SCAN+rVV10 gives C<sub>4</sub>H<sub>6</sub>N<sub>4</sub>O<sub>4</sub> in R-3, rhombohedral a volume of the unit cell (hexagonal axes) of 2799 Å³ and a number of atoms in the cell of 324.
GFN1-xTB (tight binding) gives Mo1 Se4 W1 in P-6m2, hexagonal a cell volume of 116.1 Å³, a number of formula units Z of 1 and a volume per atom of 19.35 Å³.